First-principles data

compound	space group	method	remark	result
Ba2Sc2O5	#12	r²SCAN	-	isotropic aggregate VS 3.019 km s⁻¹; θD from elastic constants 393.0 K
a-Zr0.89Ta0.11O2.06	-	r²SCAN+rVV10	a learned potential made the glass	density 5.89 g/cm3